{"formula": "BiInO3", "sg": "Pna21", "xc": "r²SCAN", "remark": "with spin-orbit coupling", "energy above competing phases [meV/atom]": 33}